Computed values

| crystal | space group | case | method | remark | result |
|---|---|---|---|---|---|
| Ra2HfSnO6 | Fm-3m | - | r2SCAN | - | electric field gradient V_zz at Ra 0.00 ×10²¹ V/m²; electric field gradient V_zz at Hf 0.00 ×10²¹ V/m²; electric field gradient V_zz at Sn 0.00 ×10²¹ V/m²; electric field gradient V_zz at O 6.27 ×10²¹ V/m²; (V_xx − V_yy)/V_zz at the O site 0.00; magnitude of the O quadrupole coupling constant 3.88 MHz |
| Hf2Pt2ZnHg | P-1, no. 2 | - | HSE06 | - | near-Fermi-level density of states (DOS, window half-width ≈ 0.4 eV) 0.292 states/eV per atom |
| SrFeTeO6 | C2, no. 5 | - | r2SCAN | - | size of the spin moment per iron atom with spin-orbit interaction included 3.12 μ_B |
| Ti6Ni7Al16 | Fm-3m, no. 225 | neutral nickel antisite on the aluminum site (12-fold site), 29-atom cell, from the pure elements | AM05 | doubtful: it includes the strain energy of another functional's geometry | energy of formation 0.32 eV |
| HfTe3 | P21/m, no. 11 | - | Eliashberg theory (on r²SCAN's linear response, with PBEsol's spin-orbit correction) | - | γ (r2SCAN, with SOC correction if any) 5.07 mJ/(mol K²); anisotropic Migdal–Eliashberg critical temperature T_c (r²SCAN, SOC-corrected where applicable) 3.7 K; dimensionless e-ph coupling constant 0.60; T_c (isotropic Migdal–Eliashberg) 1.6 K; clean-limit λ_L (r2SCAN, SOC-corrected where applicable) 82 nm; ξ_0 (clean limit, r2SCAN + any SOC correction) 300 nm |
| C4H14N2O6S2Zn | C2/c, no. 15 | - | r2SCAN | - | band gap E_g neglecting spin-orbit coupling (r2SCAN) 5.19 eV |
| Y6BiP2S3 | C2/m, no. 12 | - | r2SCAN | - | imaginary part of the interband dielectric function at 0.5 eV 34; imaginary part of the interband dielectric function at 0.75 eV 21; imaginary part of the interband dielectric function at 1 eV 7.0; imaginary part of the interband dielectric function at 1.25 eV 4.5; imaginary part of the interband dielectric function at 1.5 eV 3.0; imaginary part of the interband dielectric function at 2 eV 3.5 |
| Mg3Zr2Pt2 | R-3m, no. 166 | - | r2SCAN | - | 4d orbital population per Zr atom (occupied states) 3.4; E_F-referenced center of mass of the occupied Zr 4d partial DOS -2.34 eV; 5d orbital population per Pt atom (occupied states) 9.0; E_F-referenced center of mass of the occupied Pt 5d partial DOS -4.00 eV |
| rhombohedral EuOF | - | at 600 K | r2SCAN | - | frequency at which the normalised accumulated lattice thermal conductivity for 100 nm crystallites reaches 50% 86 1/cm; frequency at which the normalised accumulated lattice thermal conductivity for 100 nm crystallites reaches 90% 230 1/cm |
| Ag2ZnPbS2Te2 | Fmm2, no. 42 | - | HSE06 | - | calculated band gap 0.00 eV |
| TbScPd | I41/amd | - | r2SCAN | - | shear modulus G 32 GPa; Young's modulus E 84 GPa |
| SrPbMn2Cl8 | I-4m2, no. 119 | - | r²SCAN + spin-orbit coupling | - | magnetic anisotropy constant K -0.13 MJ/m³ |